DFT results

r²SCAN + spin-orbit coupling predicts that C16H20N2O2 (P1) has a hole-band spin splitting of 0.00 meV and a CB spin splitting of 0.00 meV.

r²SCAN + spin-orbit coupling predicts that RhSi3P3 (P1) has a hole-band spin splitting of 5 meV and a CB spin splitting of 10 meV.

r²SCAN + spin-orbit coupling gives ScLiKCl₅ (C2/c) a hole-band spin splitting of 0.00 meV, a valence-band spin-splitting constant of 0.00 eV Å, a CB spin splitting of 0.00 meV and a SOC-induced spin-splitting parameter α (conduction band) of 0.00 eV Å.

r²SCAN + spin-orbit coupling gives C8H4N4S2 (P21/c) a hole-band spin splitting of 0.00 meV, a valence-band spin-splitting constant of 0.00 eV Å, a CB spin splitting of 0.00 meV and a SOC-induced spin-splitting parameter α (conduction band) of 0.00 eV Å.